VASP (HSE06 on PBE+U geometries) run on Ca in 400 nm of Ga21In15N36, doped to 3e16 cm⁻³ finished: defect level above the VBM = 0.4753 eV, decimal logarithm of the dark-current density Jd = -25.3 A/cm²
VASP (PBE) run on C in a 400 nm thick Ga₁₉In₁₇N₃₆ layer doped to 1 × 10¹⁷ cm⁻³ finished: defect level above the VBM = 0.4208 eV, solar cell efficiency = 17.4 %